Computed values

At the r²SCAN level, Heusler Pd$_{2}$LiGe (-2% [001] uniaxial strain) shows a product of resistivity and electron mean free path in the ab plane of 7.616 10⁻¹⁶ Ω m² and a product of resistivity and electron mean free path along the c direction of 8.330 10⁻¹⁶ Ω m².